DFT results

Compound; Symmetry; Case; experiment; Theory; Remark; Result
cubic AlGa7P8; No. 216; -; -; r2SCAN meta-GGA; signs depend on the cell's orientation; r41^el 1.85 pm/V
zincblende gallium arsenide; No. 216; H in an interstitial position (H_i); -; r2SCAN with HSE06 band edges; -; "charge-state transition level (1-/1+) referenced to the VBM 0.83 eV; charge-state transition level (1-/1+) under the CBM 0.53 eV"
trigonal TiSeTe; No. 164; -; -; rev-vdW-DF2; -; lowest optical phonon frequency at Γ (imaginary shown as negative) 34.56 1/cm
orthorhombic SnZrMg6; No. 38; -; -; r2SCAN meta-GGA; -; "zirconium 4d occupation number per atom 3.8; occupied Zr 4d band center relative to the Fermi level -1.38 eV; tin 5s occupation number per atom 1.7; occupied Sn 5s band center relative to the Fermi level -7.74 eV; tin 5p occupation number per atom 3.9; occupied Sn 5p band center relative to the Fermi level -2.97 eV"
YP5O14; P1; -; -; r2SCAN + spin-orbit coupling; -; "spin splitting of the valence band 0.00 meV; spin splitting Δ_CB 0.00 meV"
Sr2CdWO6; P21/c; (010) surface; -; r2SCAN meta-GGA; -; surface energy σ 1.02 J/m²
Cs3Tl2NpCl9; P-3m1; -; -; HSE06 hybrid DFT; -; calculated VBM–CBM gap 1.64 eV
monoclinic PrSO5H; No. 14; -; -; r2SCAN shifted to the HSE06 gap; 4f levels left out; "direct absorption onset at α = 1 μm⁻¹ 7.60 eV; calculated absorption onset energy minus bandgap 0.27 eV; direct absorption onset at α = 10 μm⁻¹ 7.79 eV; linear absorption coefficient (direct transitions, 589 nm) 0.00 per μm; theoretical maximum power conversion efficiency of a 0.5 μm thick solar cell from direct absorption 0.0 %"
hexagonal Zr5CSb3; No. 193; -; -; r2SCAN meta-GGA; -; "C11 228 GPa; C12 86.7 GPa; C13 65.2 GPa; C33 220 GPa; C44 58.1 GPa"
monoclinic Li3MnSiO7C; No. 11; -; -; r2SCAN+U; -; splitting between the top valence band and the next same-spin band 0.00 eV
tetragonal silver indium selenide; -; vacancy on the Se sublattice (V_Se); -; HSE06 hybrid DFT; -; "charge-state transition level (0/2+) referenced to the VBM 0.32 eV; charge-state transition level (0/2+) under the CBM 0.61 eV"
monoclinic AlGaInN3; No. 8; +1.6% equibiaxial strain in (010), other strain components zero; -; DFT (PBEsol); -; "strain energy 7.470 meV atom⁻¹; average of the two in-plane principal stresses (tension taken as positive) 6.397 GPa"
Cs4Cd3F10; I4/mmm; -; -; r2SCAN meta-GGA; -; "E_hull 0.0 meV atom⁻¹; cohesive energy 3.62 eV/atom; density 5.37 g/cm^3"
tetragonal GaRu3Ti2; No. 123; -; -; r2SCAN meta-GGA; -; "modulus of the gallium nuclear quadrupole coupling e²Qq/h 12.0 MHz; position of the highest-frequency peak in the gallium NQR spectrum 5.99 MHz"
Si3C; C2/m; -0.75% biaxial strain in the (001) plane; -; DFT (PBEsol); -; largest Si–ligand distance in the first coordination shell 2.585 angstrom
orthorhombic Lu3S4; No. 65; spin-orbit: if heavy; -; the Boltzmann equation for a metal (on r2SCAN's electron-phonon coupling, with PBEsol's spin-orbit correction); -; "phonon-limited electrical resistivity at 300 K 23.56 micro-ohm cm; minimum over directions of the phonon-limited resistivity ρ at 300 K (r2SCAN, with SOC correction if any) 22.13 micro-ohm cm; ratio of worst-direction to best-direction resistivity in r2SCAN, after any SOC correction 1.12; r2SCAN electron mean free path at 300 K, including any spin-orbit correction 11.1 nm; electron transport relaxation time τ_tr at 300 K (Drude model, r2SCAN, incl. any SOC correction) 13.1 fs; electrical resistivity of a square nanowire 8 nm wide at 300 K (r2SCAN, with any SOC correction) 47.1 micro-ohm cm"
hcp potassium; -; -; K (bcc, Im-3m): Poisson's ratio 0.35 (298 K, annealed), longitudinal speed of sound 2600 m/s (293 K), transverse speed of sound 1230 m/s; r2SCAN meta-GGA; -; "elastic tensor component C13 1.53 GPa; elastic tensor component C33 7.22 GPa; elastic tensor component C44 0.96 GPa; Poisson's ratio from the Hill-averaged bulk and shear moduli 0.342; isotropic aggregate V_P 2.464 km s⁻¹; aggregate shear-wave velocity V_S 1.206 km s⁻¹"
Pd3PtB; Immm; -; -; r2SCAN meta-GGA; -; "NN Pd–B separation 2.06 angstrom; NN Pt–B separation 2.10 angstrom"
rhombohedral Al8MgCa3; No. 160; -; -; r2SCAN meta-GGA; -; "imaginary part of the interband dielectric function at 0.5 eV 62; imaginary part of the interband dielectric function at 0.75 eV 45; imaginary part of the interband dielectric function at 1 eV 38; imaginary part of the interband dielectric function at 1.25 eV 26; imaginary part of the interband dielectric function at 1.5 eV 23; imaginary part of the interband dielectric function at 2 eV 18"
trigonal SnNaKF6; No. 149; fixed KNaTiF6 cell; -; r2SCAN meta-GGA; -; "lowest optical phonon frequency at Γ (imaginary shown as negative) 46.09 1/cm; mean electronic dielectric constant ε_∞ 1.856; mean long-wavelength refractive index 1.362; birefringence Δn (n_e − n_o) -0.013"
Zn2WO4; C2/c; (24-1) surface, ending in half a plane of O over Zn, ZnWO2, half a plane of O and 2 O, from the bulk band edges; -; r2SCAN+U; -; E_vac − E_VBM 5.74 eV
monoclinic Ir2La5O12; No. 12; substitutional Mn impurity at the Ir site (Mn_Ir), 1 out of 4; -; HSE06 hybrid DFT; doubtful: the cells may be in different spin or electronic states, so their differences needn't come from the stated change; energy of substitution -4.44 eV
tetragonal SnZn3Ag4Sr2; No. 115; -; -; r2SCAN meta-GGA; -; "real part of the dielectric function at 633 nm -20; imaginary dielectric function ε_2(633 nm) 14"
rhombohedral Al2Mg7Ba3; No. 166; -; -; r2SCAN meta-GGA; -; calculated VBM–CBM gap 0.00 eV